We ran r2SCAN on BiIn$_{2}$WO$_{8}$ in Cmmm and found that its absorption of a small sphere in water (400 to 700 nm) is 7.5 μm²/μm³ and its absorption of a small sphere in water (700 to 1350 nm) is 15 μm²/μm³.
We ran r2SCAN on RhSb$_{2}$ (rhodium diantimonide) in Pnnm and found that its absorption of a small sphere in water (400 to 700 nm) is 6.5 μm²/μm³ and its absorption of a small sphere in water (700 to 1350 nm) is 4.1 μm²/μm³.
When L12 erbium trialuminide is calculated with r2SCAN, the absorption of a small sphere in water (400 to 700 nm) is 8.8 μm²/μm³ and the absorption of a small sphere in water (700 to 1350 nm) is 5.4 μm²/μm³.
When NiIrZn in I4mm is calculated with r2SCAN, the absorption of a small sphere in water (400 to 700 nm) is 13 μm²/μm³ and the absorption of a small sphere in water (700 to 1350 nm) is 3.3 μm²/μm³.
We ran r2SCAN on V$_{3}$W in Fm$\bar{3}$m and found that its absorption of a small sphere in water (400 to 700 nm) is 11 μm²/μm³ and its absorption of a small sphere in water (700 to 1350 nm) is 5.1 μm²/μm³.
We ran r2SCAN on Ag4Zn8Al in Pmm2 and found that its absorption of a small sphere in water (400 to 700 nm) is 12 μm²/μm³ and its absorption of a small sphere in water (700 to 1350 nm) is 2.5 μm²/μm³.
When Mo$_{3}$B in Cmcm is calculated with r2SCAN, the absorption of a small sphere in water (400 to 700 nm) is 9.0 μm²/μm³ and the absorption of a small sphere in water (700 to 1350 nm) is 3.6 μm²/μm³.
We ran r2SCAN on Ni$_{7}$GaBi$_{2}$As$_{2}$ in I4/mmm and found that its absorption of a small sphere in water (400 to 700 nm) is 17 μm²/μm³ and its absorption of a small sphere in water (700 to 1350 nm) is 3.2 μm²/μm³.
We ran r2SCAN on BaYIn$_{2}$ in P4/mmm and found that its absorption of a small sphere in water (400 to 700 nm) is 21 μm²/μm³ and its absorption of a small sphere in water (700 to 1350 nm) is 5.7 μm²/μm³.
When Cs$_{2}$TlF$_{6}$ in Fm$\bar{3}$m is calculated with r2SCAN, the absorption of a small sphere in water (400 to 700 nm) is 14 μm²/μm³ and the absorption of a small sphere in water (700 to 1350 nm) is 3.9 μm²/μm³.
We ran r2SCAN on Hf$_{3}$TaN in Pmn2$_{1}$ and found that its absorption of a small sphere in water (400 to 700 nm) is 14 μm²/μm³ and its absorption of a small sphere in water (700 to 1350 nm) is 4.7 μm²/μm³.
When Ta$_{2}$Ni$_{2}$Rh in P4/mbm is calculated with r2SCAN, the absorption of a small sphere in water (400 to 700 nm) is 8.5 μm²/μm³ and the absorption of a small sphere in water (700 to 1350 nm) is 4.1 μm²/μm³.
We ran r2SCAN on Mg$_{2}$Cu$_{7}$Al$_{12}$ in P$\bar{6}$ and found that its absorption of a small sphere in water (400 to 700 nm) is 7.6 μm²/μm³ and its absorption of a small sphere in water (700 to 1350 nm) is 2.4 μm²/μm³.
When Hf2RuIr in P4/mmm is calculated with r2SCAN, the absorption of a small sphere in water (400 to 700 nm) is 14 μm²/μm³ and the absorption of a small sphere in water (700 to 1350 nm) is 6.8 μm²/μm³.
When CuInS$_{2}$ (copper indium sulfide) in R3m is calculated with r2SCAN, the absorption of a small sphere in water (400 to 700 nm) is 6.7 μm²/μm³ and the absorption of a small sphere in water (700 to 1350 nm) is 2.2 μm²/μm³.
We ran r2SCAN on Mg$_{2}$Pd$_{9}$Sb in P4/mmm and found that its absorption of a small sphere in water (400 to 700 nm) is 15 μm²/μm³ and its absorption of a small sphere in water (700 to 1350 nm) is 4.2 μm²/μm³.
We ran r2SCAN on YTaB$_{4}$ in P6/mmm and found that its absorption of a small sphere in water (400 to 700 nm) is 14 μm²/μm³ and its absorption of a small sphere in water (700 to 1350 nm) is 5.0 μm²/μm³.
When skutterudite rhodium triarsenide is calculated with r2SCAN, the absorption of a small sphere in water (400 to 700 nm) is 4.9 μm²/μm³ and the absorption of a small sphere in water (700 to 1350 nm) is 0.92 μm²/μm³.
When Pd$_{6}$PtZn in Fm$\bar{3}$m is calculated with r2SCAN, the absorption of a small sphere in water (400 to 700 nm) is 18 μm²/μm³ and the absorption of a small sphere in water (700 to 1350 nm) is 2.5 μm²/μm³.
When Pd$_{3}$Au$_{2}$Ge in Cmmm is calculated with r2SCAN, the absorption of a small sphere in water (400 to 700 nm) is 22 μm²/μm³ and the absorption of a small sphere in water (700 to 1350 nm) is 5.0 μm²/μm³.
When TaVB$_{4}$ in Immm is calculated with r2SCAN, the absorption of a small sphere in water (400 to 700 nm) is 20 μm²/μm³ and the absorption of a small sphere in water (700 to 1350 nm) is 2.9 μm²/μm³.
When CaCu2Ga5 in Immm is calculated with r2SCAN, the absorption of a small sphere in water (400 to 700 nm) is 9.9 μm²/μm³ and the absorption of a small sphere in water (700 to 1350 nm) is 3.3 μm²/μm³.
When Ba$_{2}$Ag$_{2}$Au$_{4}$Al in I4/mmm is calculated with r2SCAN, the absorption of a small sphere in water (400 to 700 nm) is 26 μm²/μm³ and the absorption of a small sphere in water (700 to 1350 nm) is 6.5 μm²/μm³.
We ran r2SCAN on HfZr$_{2}$IrCu$_{2}$Al$_{3}$ in Amm2 and found that its absorption of a small sphere in water (400 to 700 nm) is 15 μm²/μm³ and its absorption of a small sphere in water (700 to 1350 nm) is 5.5 μm²/μm³.